Simulation summary

Ag2SiS3 (Cc) by r²SCAN shifted to the HSE06 gap -> refractive index at 589 nm for light polarized at 14° to a 2.56, principal index of refraction at λ = 589 nm with vibration direction 28° from c 2.60, refractive index nb at 589 nm 2.63
NaEuO2 (C2/c, No. 15) by DFT (r2SCAN) -> density of states at the Fermi energy 0.057 per eV per atom
FeSi4P4 (P1, No. 1) by r²SCAN+rVV10 -> ΔHf -0.28 eV per atom
Sr2IrC (Immm, No. 71) by r²SCAN+rVV10 -> modulus of rigidity (G) 21.5 GPa, modulus of elasticity in tension 54.6 GPa, Poisson's ratio σ 0.27, theoretical density 5.38 g/cm^3, bulk modulus under hydrostatic loading 25.7 GPa, universal anisotropy 13
K2PdCl6(111)/InGa3N4(010) [wurtzite (11-20)] by r²SCAN+rVV10 with HSE06 band edges -> ΔEv (film relative to the substrate) -1.03 eV, ΔEc (film relative to the substrate) -1.08 eV
AlTi4N3(0001) on an YScO3(100) substrate by r²SCAN+rVV10 (remark: this method failed a lab check: work of separation) -> work of separation (WoS) 2.40 J/m²
amorphous O0.6364Zr0.1818Al0.1818, substitutional F on the O site, averaged over sites by hybrid DFT (HSE06) (remark: this method missed its lab check; a learned potential made the glass; only 2 of 6 sites gave a value) -> ε_vert(0→+1) − E_VBM 3.46 eV, vertical charge transition level below the CBM, charge 0 to +1 1.90 eV, ε_vert(-1→0) − E_VBM 3.35 eV, vertical charge transition level below the CBM, charge -1 to 0 2.14 eV
Co5Ni4 (I4/mmm, No. 139) by DFT (r2SCAN) -> Ni local moment 0.70 μ_B
Ni2AuZn (P4/mmm) by DFT (r2SCAN) -> length of lattice vector a 3.761 Å, c-axis lattice parameter 3.627 Å
CuSc5Se8 (F-43m) by DFT (r2SCAN) -> bulk modulus K 67 GPa
Mn4Co5Ga (C2/m, No. 12), (510) face by DFT (r2SCAN) -> r2SCAN molecular adsorption energy of N2 -0.99 eV
TiAlN2(001) [rock salt (100)] on a Ho2O3(110) substrate by r²SCAN+rVV10 -> shortest interatomic distance across the interface 1.77 Å, interface dipole 1.99 eV
Pd14CuAg (Amm2, No. 38) by DFT (r2SCAN) -> plasma energy 5.09 eV, root mean square (RMS) electron velocity on the Fermi surface 3.80 ×10⁵ m/s, λ × ρ0 8.90 ×10⁻¹⁶ Ω m², minimum unscreened plasma frequency 4.52 eV, max. plasma freq. 5.52 eV, best-axis ρλ 7.59 ×10⁻¹⁶ Ω m²
Mg4AuIn2 (I4/mmm, No. 139) by DFT (r2SCAN) -> gold 5d density of states at the Fermi energy per eV per gold atom 0.031, indium 5s density of states at the Fermi energy per eV per indium atom 0.097, indium 5p density of states at the Fermi energy per eV per indium atom 0.42
chalcopyrite copper gallium diselenide (I-42d, No. 122), temperature: 300 by r²SCAN+rVV10 -> largest principal value of the r2SCAN BTE lattice thermal conductivity tensor at 300 K 9.67 W/m·K, isotopically pure average lattice thermal conductivity at 300 K (r2SCAN, BTE) 9.36 W/m·K, four-phonon contribution to the total scattering rate of heat-carrying phonons at 300 K (BTE, r2SCAN) 15.8 %, phonon mean free path at 50% cumulative lattice thermal conductivity at 300 K (BTE, r2SCAN) 327.1 nm, κ_lat along the a axis at 300 K from the phonon Boltzmann equation in r2SCAN 9.08 W/m·K, lattice contribution to the thermal conductivity along b at 300 K (Boltzmann transport, r2SCAN meta-GGA) 9.08 W/m·K
CaSn2S2 (P-3m1), (01-11) surface by r²SCAN+rVV10 -> work function 4.19 eV
VPt2Zn (P4/mmm) by DFT (r2SCAN) -> L* 81, a* -2, color parameter b* -1, CIELAB chroma C* 2
LaSc2MgAu4 (R-3m, No. 166) by DFT (r2SCAN) -> ε′(633 nm) -9.8, imaginary part of the dielectric function at 633 nm 9.1
Zn2OS (I-42d) by DFT (r2SCAN) -> volume per atom 15.3 Å³ per atom
Hg2PBrCl (C2/m, No. 12) by r²SCAN+rVV10 -> electric field gradient Vzz at Cl 13.8 ×10²¹ V/m², asymmetry parameter η of the Cl EFG tensor 0.11, abs(CQ) for Cl 27.2 MHz, highest zero-field quadrupole resonance frequency of the Cl nuclei 13.6 MHz
HfTaNb2P3S (P3m1, No. 156) by DFT (r2SCAN) -> calculated band gap 0.00 eV
Ta2Ni3 (P4/nmm, No. 129) by DFT (r2SCAN) -> bulk modulus K 232 GPa
Ca5PdAg4 (P4/mmm, No. 123), -0.5% strain applied along the [100] axis by DFT (PBEsol) -> DOS within ~0.2 eV of EF 0.596 states/eV per atom, E(ε) − E(0) 0.027 meV per atom, uniaxial stress (tension positive) -0.203 GPa
ScGeSi (Cmcm, No. 63) by DFT (r2SCAN) -> unscreened plasma energy of the conduction electrons 5.63 eV, minimum unscreened plasma energy over polarizations 4.39 eV, first (lowest) plasmon energy 16.77 eV, plasmonic quality factor −ε1/ε2 at 633 nm 0.18, fraction of incident sunlight absorbed by an opaque specimen 37 %, luminous transmittance T_lum for a 10 nm thin film 24 %
Sc2ZnGa, (110) slab, ≈9 Å thick, Ga → In substitution at the outermost Ga sites by WC -> work function 3.93 eV
TiSnPt2S8 (P3m1, No. 156), neutral Pt vacancy (site 1 of 2), supercell size: 36 atoms, reference: pure elements by MACE-MPA-0 (machine-learned potential) (remark: doubtful: it includes the strain energy of another functional's geometry) -> defect formation enthalpy ΔHf 3.61 eV
CuCo5Te8 (F-43m, No. 216) by DFT (r2SCAN) -> density of states at the Fermi energy including spin-orbit interaction 0.27 per eV per atom
MgHf4N5 (I4/m), (310) surface by DFT (r2SCAN) -> surface energy 1.66 J/m²
MgLa2GeO6 (C2/m, No. 12) by rVV10 -> calculated Eg^dir 4.121 eV
BaCuSi2P3 (P21/m) by DFT (r2SCAN) -> average electron effective mass 0.37 mₑ
CsGaSe2-mC64 by hybrid DFT (HSE06) -> calculated band gap 2.98 eV
ScMnZn17 (R3m, No. 160) by DFT (r2SCAN) -> volume per atom 14.9 Å³ per atom